We ran GGA-PBEsol on Fe2Bi2O7 in No. 12 and found that its cell volume V is 340.9 Å³, its number of atoms in the cell is 22 and its volume per atom is 15.49 Å³. We ran GFN1-xTB (tight binding) on SnSi3Ge4 in No. 25 and found that its cell volume V is 192.8 Å³ and its number of atoms in the cell is 8. We ran EAM (force field) on Co5Pt2PdNi2 in P4/mmm and found that its cell volume V is 121.8 Å³ and its number of atoms in the cell is 10. When In2AlP2Sb in No. 44 is calculated with r²SCAN, the cell volume V (Z = 2) is 320.9 Å³ and the volume per atom is 26.74 Å³. We ran SevenNet-0+D3(BJ) (machine-learned potential) on gallium antimonide-I and found that its cell volume V (8 atoms) is 230.1 Å³. We ran HSE06+D3(BJ) on Ta4C2Se3S in No. 6 and found that its cell volume V is 159.4 Å³ and its number of formula units Z is 1. When In3GaAl2P6 in No. 1 is calculated with r²SCAN, the cell volume V (12 atoms) is 275.1 Å³. We ran r²SCAN-L on SmRh2 in No. 227 and found that its cell volume V (Z = 8) is 439.9 Å³. We ran AM05 on BiSb in P63mc and found that its cell volume V is 165.6 Å³ and its number of formula units Z is 2. When GaS (gallium(II) sulfide) in No. 166 is calculated with r²SCANh, the cell volume V (hexagonal axes) is 271.6 Å³ and the number of atoms in the cell is 12. We ran GGA-PBEsol on Sc2PdCu2 in No. 139 and found that its cell volume V is 157.2 Å³ and its number of formula units Z is 2. We ran HSEsol on 1T-platinum(IV) sulfide and found that its cell volume V is 59.25 Å³, its number of formula units Z is 1 and its volume per atom is 19.75 Å³.